Computed values

Q: What does DFT-PBE give for In3AlP2N2 (Ima2)?
A: The cell volume is 622.2 Å³, the number of atoms in the cell is 32 and the volume per atom is 19.45 Å³.

Task: estimate the PET-MAD-S 1.6 (machine-learned potential) result for BaAg2As2 (I4/mmm, No. 139).
Answer: cell volume 234.7 Å³ and number of formula units Z 2

Task: estimate the DFT-PBE result for Pb2TeS (P4/mmm, No. 123).
Answer: cell volume 128.0 Å³ and number of formula units Z 1

Task: estimate the rev-vdW-DF2 result for Pb2NiN2 (I4/mmm).
Answer: cell volume (Z = 2) 174.3 Å³

Q: What does DFT-r2SCAN give for Al3AsSb2 (I-4m2, No. 119)?
A: The cell volume is 326.5 Å³ and the number of formula units Z is 2.

Q: What does r²SCAN+rVV10 give for Sc(AsF6)F2 (Pmn2_1, No. 31)?
A: The cell volume (Z = 2) is 306.0 Å³.

Task: estimate the optPBE-vdW result for iridium diboride (Pmmn, No. 59).
Answer: cell volume (Z = 2) 58.68 Å³

Q: What does DFT-r2SCAN give for MgPt2In (Pmm2, No. 25)?
A: The cell volume is 66.72 Å³ and the number of atoms in the cell is 4.

Task: estimate the SevenNet-0 (machine-learned potential) result for SrTi2SnO6 (Fm-3m, No. 225).
Answer: cell volume 491.7 Å³, number of atoms in the cell 40 and volume per atom 12.29 Å³

Q: What does optB88-vdW give for ordered Sn2.5Si0.5C2 (Cm, No. 8)?
A: The cell volume (20 atoms) is 381.3 Å³.

Task: estimate the DFT-PBE result for NaCoF3 (Pnma).
Answer: cell volume (20 atoms) 244.4 Å³ and volume per atom 12.22 Å³

Q: What does DFT-PBEsol give for ScInAl2N4 (R3m)?
A: The cell volume (hexagonal axes) is 242.7 Å³ and the number of atoms in the cell is 24.

Q: What does DFT-PBE give for fergusonite yttrium niobate (C2/c, No. 15)?
A: The cell volume is 302.4 Å³ and the number of atoms in the cell is 24.

Q: What does DFT-r2SCAN give for V2MnRu (Fm-3m, No. 225)?
A: The cell volume (16 atoms) is 214.9 Å³ and the volume per atom is 13.43 Å³.

Q: What does DFT-PBEsol give for LuAgMo2O8 (P-3m1, No. 164)?
A: The cell volume (Z = 1) is 193.4 Å³ and the volume per atom is 16.12 Å³.

Q: What does DFT-r2SCAN give for Ag3NpS4 (P2/c, No. 13)?
A: The cell volume is 325.0 Å³, the number of atoms in the cell is 16 and the volume per atom is 20.31 Å³.

Task: estimate the PET-OMAD-S (machine-learned potential) result for In2GaP3 (I-4m2).
Answer: cell volume (12 atoms) 282.8 Å³ and volume per atom 23.57 Å³

Q: What does HSEsol give for barium ruthenate (P2_1/m, No. 11)?
A: The cell volume is 133.6 Å³, the number of atoms in the cell is 10 and the volume per atom is 13.36 Å³.

Q: What does PET-MAD-S 1.6 (machine-learned potential) give for Ag2MgI4 (P-42m, No. 111)?
A: The cell volume (7 atoms) is 265.0 Å³.

Task: estimate the SevenNet-0 (machine-learned potential) result for skutterudite cobalt triarsenide (Im-3, No. 204).
Answer: cell volume (32 atoms) 567.1 Å³ and volume per atom 17.72 Å³

Task: estimate the rVV10 result for H2InI5 (P1, No. 1).
Answer: cell volume 278.3 Å³ and number of formula units Z 1

Q: What does MS1 give for A15 V3Sn?
A: The cell volume (8 atoms) is 120.4 Å³ and the volume per atom is 15.05 Å³.

Task: estimate the PET-OMat-S (machine-learned potential) result for Sn2CGe (R3m, No. 160).
Answer: cell volume (hexagonal axes, Z = 6) 544.7 Å³ and volume per atom 22.70 Å³

Task: estimate the DFT-r2SCAN result for BaLaAlHfO6 (F-43m, No. 216).
Answer: cell volume (40 atoms) 505.2 Å³ and volume per atom 12.63 Å³

Task: estimate the r²SCAN+rVV10 result for Ag2BeSnS4 (I-4, No. 82).
Answer: cell volume 334.6 Å³ and number of formula units Z 2

Q: What does PET-OMAD-S+D3(BJ) (machine-learned potential) give for ordered GaP0.2As0.8 (R3m, No. 160)?
A: The cell volume (hexagonal axes) is 644.6 Å³ and the number of atoms in the cell is 30.

Q: What does PET-MAD-S 1.6 (machine-learned potential) give for InSc2AlN4 (I-4m2, No. 119)?
A: The cell volume is 175.6 Å³ and the number of formula units Z is 2.

Q: What does DFT-PBEsol give for Ti3ZnO (P6_3/mmc, No. 194)?
A: The cell volume is 133.0 Å³ and the number of atoms in the cell is 10.

Task: estimate the DFT (LDA) result for Rb2CaCdCl6 (P4/mmm, No. 123).
Answer: cell volume (Z = 1) 273.9 Å³

Task: estimate the DFT-PBE result for ScAu2 (I4/mmm, No. 139).
Answer: cell volume (Z = 2) 112.7 Å³

Q: What does DFT-r2SCAN give for BaSrCuSb (F-43m, No. 216)?
A: The cell volume is 523.3 Å³ and the number of atoms in the cell is 16.

Task: estimate the MACE-MPA-0 (machine-learned potential) result for Pb3Cd2Te5 (R-3m, No. 166).
Answer: cell volume (hexagonal axes) 976.7 Å³ and number of atoms in the cell 30